Computed values

formula, space group, system, theory, remark, result
F6 Li1 Na2 Pd1, "P2_1/c, no. 14", -, DFT-r2SCAN, -, Vzz(Na) -0.68 ×10²¹ V/m²; Na quadrupolar asymmetry parameter ηQ 0.10; unsigned quadrupole coupling constant (QCC) of Na 1.71 MHz; highest Na NQR frequency 0.854 MHz; Vzz(Li) -0.178 ×10²¹ V/m²; Li quadrupolar asymmetry parameter ηQ 0.37
Li2GeF6, P321, -, DFT-r2SCAN, -, powder SHG coefficient 0.01 pm/V; max. d_SHG (all polarizations parallel) 0.01 pm/V; Miller δ 0.007 pm/V
IGZO, "P2/m, no. 10", "Sn-on-Ga substitution neighboring a Sn-on-In substitution, chemically ordered alloy", DFT-HSE06, -, M_tot (q = +2) 0 μ_B
witherite (barium carbonate), -, Cu at an interstitial site, r2SCAN with HSE06 band edges, further charges may be stable, FWHM at room temperature of the luminescence from hole capture by a centre of charge -1 0.74 eV
ZrB12 on BAs(001), -, -, DFT-r2SCAN, -, γ_int 1.84 J/m²
Sc4As3Se, Pm-3m, -, DFT-r2SCAN, -, ΔEf -1.7 eV/atom
C32H16GeI4N8, P-1, -, r2SCAN+rVV10, -, Ge 4s PDOS per atom integrated over occupied states 0.9; DOS-weighted average of E − E_VBM over occupied Ge 4s states -10.73 eV; Ge 4p PDOS per atom integrated over occupied states 1.5; DOS-weighted average of E − E_VBM over occupied Ge 4p states -5.83 eV; C 2p PDOS per atom integrated over occupied states 2.7; DOS-weighted average of E − E_VBM over occupied C 2p states -5.47 eV
Co1 Hf1 Y2, "Pnma, no. 62", -, DFT-r2SCAN, -, Vzz(Co) -8.39 ×10²¹ V/m²; Co quadrupolar asymmetry parameter ηQ 0.58; unsigned quadrupole coupling constant (QCC) of Co 85.2 MHz; highest Co NQR frequency 17.6 MHz